crystal, space group, theory, Sommerfeld coefficient [mJ/(mol K²)]
TiAgGa2, "P4/mmm, #123", PBEsol+DMFT, 4.852